DFT results

Calculations on wurtzite-derived Zn3MoN4 with GW (G₀W₀@r²SCAN) yield a calculated min. direct gap of 3.57 eV, a Z(VBM) of 0.76, a QP weight at the CBM of 0.77, a calculated SOC-corrected band gap of 3.33 eV and a calculated direct gap E_g,dir with spin-orbit coupling included of 3.57 eV. Calculations on orthorhombic RhPt3 in Pmmm with r2SCAN yield a λ of 0.664 and an electron mean free path at 300 K of 3.735 nm. Calculations on orthorhombic Sr4PtCu3 in Pmm2 with r2SCAN yield an interband contribution to ε_2 at 3 eV of 5.8 and an interband contribution to ε_2 at 5 eV of 2.9. With r2SCAN, we obtain for tetragonal CaFeRhAs2 in I-4m2 a Neel temperature of 333 K, a magnetic ordering temperature in the mean-field approximation of 631 K, a θ_CW of -410 K and an energy span of the magnon dispersion of 172 meV. Calculations on the v_Ca defect in tilasite (CaMg(AsO4)F) with HSE06 (remark: further charges may be stable) yield a transition level (+1/+3) above E_v of 0.82 eV, a transition level (+1/+3) below E_c of 5.50 eV, a transition level (-2/+1) above E_v of 1.49 eV and a transition level (-2/+1) below E_c of 4.82 eV. With HSE06+D3(BJ), we obtain for MoSTe in Cm (+1.5% uniaxial strain along [010]) a calculated minimum vertical band gap of 1.633 eV, an E_strain of 2.521 meV per atom and a uniaxial stress (tension positive) of 2.660 GPa. With r2SCAN, we obtain for monoclinic BaAg2RuF8 in P2/m a 11 component of the elastic stiffness tensor in Voigt notation of 74.3 GPa, a 12 component of the elastic stiffness tensor in Voigt notation of 36.8 GPa, a 13 component of the elastic stiffness tensor in Voigt notation of 31.5 GPa, a 22 component of the elastic stiffness tensor in Voigt notation of 97.6 GPa, a 23 component of the elastic stiffness tensor in Voigt notation of 35.5 GPa and a 33 component of the elastic stiffness tensor in Voigt notation of 62.1 GPa. With r2SCAN, we obtain for rhombohedral cesium zinc borate fluoride in R32 an in-plane (ab) electron effective mass of 0.53 m_e and a c-axis electron effective mass of 0.57 m_e. Calculations on monoclinic In3GaAlAs2Sb3 in Cm with r2SCAN (remark: doubtful: the gap is so narrow that the bands may be inverted) yield a direction-averaged hole mass m_h (harmonic mean) of 0.062 m_e. With r2SCAN, we obtain for the (001) face of tetragonal Zr2Ti5Al13 in P4/mmm a surface formation energy of 1.61 J m-2. Calculations on monoclinic Mg2Zn3Al2 in C2/m with r2SCAN yield a ħω_p of 8.48 eV, a root-mean-square Fermi velocity of 12.3 ×10⁵ m/s, a product of electrical resistivity ρ and carrier mean free path λ of 8.78 ×10⁻¹⁶ Ω m², a smallest principal plasma frequency of 7.58 eV, a largest principal plasma frequency of 9.14 eV and a resistivity–mean free path product along the best axis of 7.84 ×10⁻¹⁶ Ω m². Calculations on the C_P defect in tetragonal Mg2SnSiP4 in I-4 (under the most favorable growth conditions for the defect) with r²SCAN with HSE06 band edges yield a defect formation energy ΔH_D,q (q = +1, E_F = E_V) of 3.71 eV, a defect formation energy ΔH_D,q (q = 0, E_F = E_V) of 3.18 eV and a defect formation energy ΔH_D,q (q = -1, E_F = E_V) of 3.67 eV.